First-principles data

intermetallic NiCu5Al4 [Cm, No. 8] by PET-OMat-S (machine-learned potential) => volume of the unit cell 268.5 Å³, number of formula units Z 2
bismuth germanide Bi3Ge [Cm, No. 8] by PBE => volume of the unit cell 259.6 Å³, number of atoms in the cell 8
B2 C6 Ca1 [Amm2, No. 38] by r2SCAN+rVV10 => volume of the unit cell 204.5 Å³, number of formula units Z 2
calcium actinium uranium arsenide Ca3Ac2UAs6 [C2/m, No. 12] by r2SCAN+rVV10 => volume of the unit cell (Z = 2) 675.1 Å³, volume per atom 28.13 Å³
intermetallic FeSnPb [Ima2, No. 46] by HSE06 (remark: doubtful) => volume of the unit cell 262.8 Å³, number of atoms in the cell 12, volume per atom 21.90 Å³
titanium vanadium oxide Ti2VO4 [Fdd2, No. 43] by r2SCAN (remark: doubtful) => volume of the unit cell 571.4 Å³, number of atoms in the cell 56
sodium copper sulfide Na2Cu4S3 [C2/m, No. 12] by r2SCAN => volume of the unit cell 587.9 Å³, number of atoms in the cell 36
W3Mo [Pm-3m] by EAM (force field) => volume of the unit cell 69.80 Å³, number of formula units Z 1
Ge2 S5 Sb1 V1 [P3m1, No. 156] by rev-vdW-DF2 => volume of the unit cell 182.5 Å³, number of formula units Z 1
C6 Si5 Ta1 [P3m1, No. 156] by PET-OMat-S (machine-learned potential) => volume of the unit cell 133.4 Å³, number of atoms in the cell 12
Tl5Br4I [C2/m] by r2SCAN => volume of the unit cell 768.8 Å³, number of atoms in the cell 20, volume per atom 38.44 Å³
tantalum cobalt germanide Ta4Co7Ge6 [Im-3m, No. 229] by r2SCAN (remark: doubtful) => volume of the unit cell (Z = 2) 456.0 Å³, volume per atom 13.41 Å³
magnesium cadmium telluride MgCd3Te4 [P-4m2, No. 115] by PBEsol+U => volume of the unit cell 272.0 Å³, number of formula units Z 1
B2 Cd1 O5 Sr1 [C2/c, No. 15] by r2SCANh => volume of the unit cell (Z = 8) 850.3 Å³, volume per atom 11.81 Å³
magnesium oxide MgO10 [P4/mmm, No. 123] by r2SCAN+D3(BJ) => volume of the unit cell 114.8 Å³, number of formula units Z 1
Bi2AsSe2 [C2/m] by LDA => volume of the unit cell (20 atoms) 527.7 Å³
HCdOBr [P63mc] by SevenNet-l3i5 (machine-learned potential) => volume of the unit cell 137.2 Å³, number of formula units Z 2
Cu2 Hf1 Hg1 S3 Se1 [Cm, No. 8] by r2SCAN => volume of the unit cell (16 atoms) 350.9 Å³
Cs3Cl2 [R-3m] by optB86b-vdW => volume of the unit cell (hexagonal axes) 794.1 Å³, number of atoms in the cell 15, volume per atom 52.94 Å³
CuAu-type InGaP2 by GFN1-xTB (tight binding) => volume of the unit cell (4 atoms) 96.25 Å³
O21 Y10 [P1, No. 1] by r2SCAN+rVV10 => volume of the unit cell (31 atoms) 389.1 Å³
intermetallic MnGa2 [P4/mmm, No. 123] by LDA => volume of the unit cell (Z = 1) 44.16 Å³, volume per atom 14.72 Å³
intermetallic La2InAl [P4/mmm, No. 123] by SCAN => volume of the unit cell 116.5 Å³, number of formula units Z 1, volume per atom 29.13 Å³
intermetallic FePdNi [P-6m2, No. 187] by r2SCAN => volume of the unit cell 38.06 Å³, number of formula units Z 1
Pb4 S1 Se2 Te1 [Fmmm, No. 69] by r2SCAN => volume of the unit cell 967.8 Å³, number of atoms in the cell 32
cesium iodide CsI2 [C2/m, No. 12] by LDA => volume of the unit cell (Z = 4) 579.8 Å³
Al3 N2 Sb1 [P3m1, No. 156] by LDA => volume of the unit cell (Z = 1) 88.89 Å³
CoCdH3 [Pm-3m] by r2SCAN => volume of the unit cell (Z = 1) 39.55 Å³
calcite-type vanadium(III) borate by LDA => volume of the unit cell (hexagonal axes) 255.0 Å³, number of atoms in the cell 30
tin germanide SnGe [P63mc, No. 186] by PET-OMat-S (machine-learned potential) => volume of the unit cell 120.3 Å³, number of formula units Z 2
Ga2 In2 S1 Se3 [P3m1, No. 156] by PET-OMat-S+D3(BJ) (machine-learned potential) => volume of the unit cell 208.8 Å³, number of atoms in the cell 8
molybdenum(V) fluoride [C2/m, No. 12] by HSE06 (remark: it relaxed far from the starting structure) => volume of the unit cell 926.4 Å³, number of formula units Z 8